{"formula": "KFeAs2", "sg": "P21/m", "xc": "r²SCAN", "net spin moment [Bohr magnetons per atom]": 0.00}
{"formula": "orthorhombic MoAg₂", "sg": "#71", "xc": "BLYP", "net spin moment [Bohr magnetons per atom]": 0.23}
{"formula": "cubic Th₂AlBi", "sg": "#225", "xc": "r²SCAN", "net spin moment [Bohr magnetons per atom]": 0.00}
{"formula": "La5LuGe2", "sg": "Amm2", "xc": "r²SCAN", "net spin moment [Bohr magnetons per atom]": 0.00}
{"formula": "TlInBr2", "sg": "Amm2", "xc": "r²SCAN", "net spin moment [Bohr magnetons per atom]": 0.00}
{"formula": "orthorhombic SrAg₂GeS₄", "sg": "#23", "xc": "r2SCAN+rVV10", "net spin moment [Bohr magnetons per atom]": 0.00}
{"formula": "tetragonal BiPt₂O₄", "sg": "#88", "xc": "r²SCAN", "net spin moment [Bohr magnetons per atom]": 0.00}
{"formula": "monoclinic KCuFe₂O₄", "sg": "#4", "xc": "r²SCAN", "net spin moment [Bohr magnetons per atom]": 0.00}
{"formula": "TcOsB2", "sg": "P-6m2", "xc": "r²SCAN", "net spin moment [Bohr magnetons per atom]": 0.00}
{"formula": "rhombohedral BaZrN₂", "sg": "#166", "xc": "r²SCAN", "net spin moment [Bohr magnetons per atom]": 0.00}
{"formula": "tetragonal RbMg₂Sb₂", "sg": "#139", "xc": "r²SCAN", "net spin moment [Bohr magnetons per atom]": 0.00}
{"formula": "orthorhombic Li₂IrAu", "sg": "#44", "xc": "r²SCAN", "net spin moment [Bohr magnetons per atom]": 0.11}